When La$_{2}$ScRhPd$_{2}$Sn$_{3}$ (space group Amm2, orthorhombic) is calculated with r2SCAN, the absorption cross section per particle volume (C$_{abs}$/V) for a small sphere immersed in water, 400 to 700 nm is 13 μm²/μm³ and the absorption cross section per particle volume (C$_{abs}$/V) for a small sphere immersed in water, 700 to 1350 nm is 4.1 μm²/μm³.

We ran HSE06 with spin–orbit coupling on n-type conduction in Cu$_{2}$BeSiTe$_{4}$ (space group I-42m, tetragonal) and found that its peak thermoelectric power factor per relaxation time at 300 K is 7.8 ×10¹⁰ W/(m K² s), its peak thermoelectric power factor per relaxation time at 600 K is 30 ×10¹⁰ W/(m K² s) and its peak thermoelectric power factor per relaxation time at 900 K is 54 ×10¹⁰ W/(m K² s).

We ran r2SCAN on TlBiHgF$_{6}$ (space group P-31c, trigonal) and found that its per-atom electron population of the occupied Bi(6p) states is 1.0, its Bi 6p-band center vs. VBM (occupied states) is -4.22 eV, its per-atom electron population of the occupied Hg(5d) states is 9.9, its Hg 5d-band center vs. VBM (occupied states) is -4.60 eV, its per-atom electron population of the occupied F(2p) states is 5.6 and its F 2p-band center vs. VBM (occupied states) is -3.14 eV.

When a neutral Ni vacancy in Mn3Ni5 (space group Cmmm) (site 4e at 0.25 0.25 0, Ni-rich) is calculated with r2SCAN, the change in total magnetic moment is -0.7 μB.

When Ag$_{2}$CdSiSe$_{4}$ (space group I-42m, tetragonal) is calculated with PET-OMAD-S (machine-learned potential), the frequency of the lowest Γ-point optical mode (negative values denote imaginary frequencies) is 33.47 1/cm.

When Sc3Pd2Zn3Ga (space group P-6) is calculated with MACE-MPA-0 (machine-learned potential), the frequency of the lowest Γ-point optical mode (negative values denote imaginary frequencies) is 86.87 1/cm.

We ran r2SCAN+rVV10 on Sr$_{3}$Ge$_{2}$As$_{4}$ (space group C2/c, monoclinic) and found that its energy above hull (E$_{hull}$) is 11 meV per atom, its E$_{coh}$ per atom is 3.87 eV atom⁻¹ and its density ρ is 4.74 g cm⁻³.

When C$_{8}$H$_{14}$CuN$_{4}$O$_{6}$ (space group P2$_{1}$, monoclinic) is calculated with HSE06, the theoretical direct band gap is 4.71 eV.

We ran r2SCAN on Y4ScIn5 (space group P4/mmm) and found that its R at λ = 450 nm is 60 %, its R at λ = 550 nm is 58 %, its R at λ = 633 nm is 60 % and its R at λ = 650 nm is 60 %.

When holes in YB4 (space group P4/mbm) is calculated with r2SCAN with spin–orbit coupling (remark: The undoped crystal's own electrons and holes change the coefficient by 10 μV/K or more up to 10²¹ per cm³ at 300 K, up to 10²¹ at 600 K and up to 10²¹ at 900 K, and the second set's often at heavier doping and lower temperature too. Those values hang on the overlap, and on giving electrons and holes the same relaxation time. r2SCAN can close a real gap. HSE06 gives these bands no gap), the Seebeck coefficient S at T = 300 K and doping concentration 1e+18 cm⁻³ is 2 μV K⁻¹, the Seebeck coefficient S at T = 300 K and doping concentration 1e+19 cm⁻³ is 2 μV K⁻¹, the Seebeck coefficient S at T = 300 K and doping concentration 1e+20 cm⁻³ is 2 μV K⁻¹ and the Seebeck coefficient S at T = 300 K and doping concentration 1e+21 cm⁻³ is 2 μV K⁻¹.

When ordered Ba$_{0.5}$Ca$_{2.5}$Ag (space group Immm, orthorhombic) is calculated with r2SCAN, the rigidity modulus is 7.3 GPa, the E is 19.7 GPa, the Poisson's ratio is 0.34, the density ρ is 3.05 g cm⁻³, the K is 20.6 GPa and the universal anisotropy index A^U is 1.1.

We ran r2SCAN shifted to the HSE06 gap on GdBiCu$_{2}$O$_{2}$S$_{2}$ (space group P4mm, tetragonal) and found that its long-wavelength index of refraction is 2.80, its electronic contribution to the dielectric constant is 7.82, its 589 nm refractive index is 3.08, its long-wavelength refractive-index anisotropy is 0.076, its birefringence value (Δn) at λ = 589 nm is 0.050 and its optical absorption edge at 1 μm⁻¹ (direct transitions only) is 1.77 eV.

We ran r2SCAN on Li$_{2}$SnTeO$_{6}$ (space group Pnn2, orthorhombic) and found that its c-axis hole effective mass is 1.3 m_e, its hole effective mass along a is 5.2 m_e and its b-axis hole effective mass is 9.0 m_e.

We ran r2SCAN on La2Y2In2O (space group I4/mmm) and found that its heat of formation is -1.4 eV atom⁻¹.

When rhombohedral RbMo6Se7 (space group R-3) is calculated with r2SCAN, the partial DOS of Mo 4d states at E$_{F}$ per eV and Mo atom is 0.49 and the partial DOS of Se 4p states at E$_{F}$ per eV and Se atom is 0.25.

When La2NiPdGe2 (space group P-6m2) is calculated with r2SCAN, the ω$_{p}$ is 4.09 eV, the r.m.s. Fermi speed is 3.53 ×10⁵ m/s, the interconnect figure of merit ρλ is 13.1 ×10⁻¹⁶ Ω m², the smallest intraband plasma frequency is 1.85 eV, the Drude plasma energy (maximum over directions) is 4.84 eV and the figure of merit ρλ along the optimal transport axis is 10.1 ×10⁻¹⁶ Ω m².

When Ge-site Bi (Bi$_{\mathrm{Ge}}$) (site 2 of 8) in ordered Sn$_{0.25}$Si$_{0.25}$Ge$_{0.5}$ (space group P3m1, trigonal) (site fraction 1/24) is calculated with MACE-MPA-0 (machine-learned potential), the substitution energy is 0.8 eV.

We ran r2SCAN with HSE06 band edges on a crystalline Ti$_{3}$MoC$_{4}$ gate electrode on a-Al$_{2}$O$_{3}$, interfacial oxygen 4.5 nm⁻² (remark: a learned potential made the glass; doubtful) and found that its Φ$_{Bp}$ is 4.139 eV.

When CuGaGeTe$_{4}$ (space group I-4, tetragonal) (calculated at 300 K) is calculated with r2SCAN+rVV10, the lattice thermal conductivity along the a axis is 5.1 W/mK, the b-direction phonon thermal conductivity k$_{ph}$ is 5.1 W/mK and the c-axis phonon thermal conductivity k$_{ph}$ is 4.6 W/mK.

We ran r2SCAN on Fe2CoRuSb8 (space group P2/m) and found that its partial DOS of Fe 3d states at E$_{F}$ per eV and Fe atom is 0.23, its partial DOS of Co 3d states at E$_{F}$ per eV and Co atom is 0.15, its partial DOS of Ru 4d states at E$_{F}$ per eV and Ru atom is 0.14, its partial DOS of Sb 5s states at E$_{F}$ per eV and Sb atom is 0.009 and its partial DOS of Sb 5p states at E$_{F}$ per eV and Sb atom is 0.088.

We ran HSE06 on CsKMnCl$_{4}$ (space group P2$_{1}$/m, monoclinic) and found that its theoretical electronic band gap is 5.3 eV.

When Sr$_{2}$SbSnP (space group P2$_{1}$/m, monoclinic) is calculated with PET-MAD-S 1.6 (machine-learned potential), the frequency of the lowest Γ-point optical mode (negative values denote imaginary frequencies) is 42.90 1/cm, the κ$_{l}$,avg (300 K) is 1.629 W/mK and the lattice thermal conductivity (κ$_{xx}$ + κ$_{yy}$ + κ$_{zz}$)/3 at 300 K with one isotope per element is 1.634 W/mK.

We ran r2SCAN on Zr$_{5}$Al$_{3}$C (space group P6$_{3}$/mcm, hexagonal) and found that its temperature coefficient of resistivity at 300 K is 0.35 % per K, its electrical resistivity at 77 K is 21 μΩ·cm, its resistivity of a 8 nm nanowire along the most favorable of the three axes at 300 K is 52 μΩ·cm, its current-weighted average electron MFP ⟨ℓ⟩ at 300 K is 1.9 nm, its transport relaxation time τ$_{tr}$ (Drude model, 300 K) is 3.9 fs and its carrier thermal conductivity at 300 K according to the Wiedemann–Franz law is 7.1 W/mK.

We ran r2SCAN+rVV10 with HSE06 band edges on Mn on Mg's site in Mg(NH3)2Cl2 (space group C2/m) (remark: The perfect crystal gains by a distortion that a defect or a carrier set off in another calculation, so it is probably unstable at 0 K, and these numbers are for the undistorted form) and found that its (2+/+) charge transition level above the VBM is 0.17 eV, its (2+/+) charge transition level below the CBM is 6.20 eV, its (+/0) charge transition level above the VBM is 1.91 eV and its (+/0) charge transition level below the CBM is 4.46 eV.

When TiVO$_{4}$ (space group C2/m, monoclinic) is calculated with r2SCAN+U, the B$_{0}$ is 192 GPa.

We ran r2SCAN on Sc$_{5}$ZrN$_{4}$ (space group C2/m, monoclinic) and found that its perceptual lightness L* is 72, its a* (CIELAB colour) is -1, its b* is 20 and its chroma in the CIE L*a*b* colour space is 20.

We ran r2SCAN on MgHgSi$_{2}$P$_{4}$ (space group I-4, tetragonal) (calculated at 600 K) and found that its phonon thermal conductivity is 3.1 W/mK, its lattice thermal conductivity without isotope scattering is 3.1 W/mK, its κ$_{ph}$ with boundary scattering for 100 nm grains is 1.9 W/mK, its phononic thermal diffusivity is 1.6 mm²/s, its isochoric heat capacity Cv is 1.89 MJ/(m³ K) and its anharmonic linewidth/frequency (heat-capacity-weighted, %) is 2.7.

We ran r2SCAN on Fr2KEuF6 (space group Fm-3m) and found that its magnitude of the spin contribution to the europium magnetic moment in the presence of SOC is 5.84 μB and its total spin magnetic moment with spin-orbit coupling is 5.97 μB per formula unit.

We ran r2SCAN on AcRhPO (space group P4/nmm) and found that its theoretical electronic band gap is 0.0 eV.

When Hf$_{3}$MoC$_{4}$ (space group I4/mmm, tetragonal) is calculated with PET-OMAD-S (machine-learned potential), the elastic stiffness constant C$_{44}$ is 118.5 GPa, the polycrystalline Poisson's ratio ν (Hill average) is 0.240, the polycrystalline longitudinal sound velocity is 6.128 km/s, the transverse sound velocity v$_{t}$ of the polycrystalline aggregate is 3.586 km/s and the θ$_{D}$ from elastic constants is 522.5 K.

We ran r2SCAN on Ca$_{11}$Ga$_{7}$ (space group Fm-3m, cubic) (remark: metallic, and in good metals electrons carry most of the heat) and found that its ratio of bulk modulus to shear modulus is 1.53, its v$_{l}$ is 4.73 km/s, its speed of sound (transverse waves) is 2.80 km/s, its mean sound speed is 3.10 km/s, its Debye temperature (Θ$_{D}$) is 302 K and its κ$_{L}$,min is 0.61 W/mK.

We ran r2SCAN+rVV10 on 22.7In$_{2}$O$_{3}$·41.7SnO$_{2}$·35.6ZnO glass (remark: a learned potential made the glass; this method failed its lab check; its conductivities tend to be low) and found that its thermal conductivity (Allen-Feldman, 600 K) is 0.897 W/mK.